Simulation summary

| compound | symmetry | method | result |
|---|---|---|---|
| La3Mg3Ir | Fd-3m | r2SCAN | energy above hull 0.0 meV/atom; cohesive energy 3.82 eV/atom; states at Fermi level 0.87 per eV per atom; unenhanced Sommerfeld coefficient 14.28 mJ/(mol K²); density 5.37 g/cm³; formation energy with spin-orbit coupling -0.377 eV/atom |
| LaScGa2 | Fm-3m | r2SCAN | energy above hull 126 meV/atom; cohesive energy 3.99 eV/atom; states at Fermi level 0.46 per eV per atom; unenhanced Sommerfeld coefficient 4.36 mJ/(mol K²); density 5.87 g/cm³ |
| ZrCoNiIn | F-43m | r2SCAN | energy above hull 0.0 meV/atom; cohesive energy 4.76 eV/atom; states at Fermi level 0.21 per eV per atom; unenhanced Sommerfeld coefficient 2.00 mJ/(mol K²); density 8.60 g/cm³ |
| Y6Ag2Al | Immm | r2SCAN | energy above hull 41 meV/atom; cohesive energy 4.00 eV/atom; states at Fermi level 0.88 per eV per atom; unenhanced Sommerfeld coefficient 18.63 mJ/(mol K²); density 5.19 g/cm³ |